First-principles data

AuFe4Ti (F-43m, No. 216) by r2SCAN+rVV10 (remark: doubtful) -> volume of the conventional unit cell (Z = 4) 318.2 Å³